First-principles data

| crystal | space group | case | functional | remark | result |
|---|---|---|---|---|---|
| YFrS4 | No. 125 | - | r2SCAN+rVV10 | - | energy above the hull (EAH) 0.0 meV atom⁻¹; crystal density 4.72 g/cc; ΔEf with SOC -1.444 eV/atom |
| BaTm2S4 | Pnma | - | r2SCAN+rVV10 | - | formation energy -2.5 eV/atom |
| Ca3AsCl3 | No. 221 | Cl-on-As antisite | r2SCAN+rVV10 with HSE06 band edges | further charges may be stable | (2+/+) charge transition level above the VBM 2.40 eV; (2+/+) charge transition level below the CBM 0.32 eV |
| SnOsVLi | No. 216 | - | MS0 | - | formation energy -0.3 eV/atom |
| Cu2InGaO4 | P-3m1 | N on O's site, site 2d at 1/3 2/3 0.42, in the growth that favours it most | r2SCAN with HSE06 band edges | further charges may be stable | defect formation energy of the 0 charge state for EF at the valence band edge 3.51 eV; defect formation energy of the -1 charge state for EF at the valence band edge 4.13 eV |
| Ni3Co5 | No. 119 | - | PBEsol | - | atomic volume 10 Å³ per atom |
| NbTlF6 | No. 148 | - | r2SCAN | - | me* 12.00 m₀ |
| UBN | No. 63 | - | r2SCAN | - | density of states at the Fermi energy 0.28 per eV per atom |
| KSn2Br5 | I4/mcm | (001) surface, ending in half a plane of K over 2 Br, from the bulk band edges | HSE06 | - | surface IP 5.6 eV |
| Cu2IrO5 | C2/c | - | HSE06 | - | calculated bandgap energy 0.5 eV |
| Cu2YbCa2O4Cl2 | No. 139 | - | r2SCAN+U | - | net magnetic moment μ 0.0 μB/atom |
| Bi4Ti3Y | No. 69 | - | r2SCAN | - | λ_dip (reflectance) 400 nm; reflectance R(λ_dip) 47 % |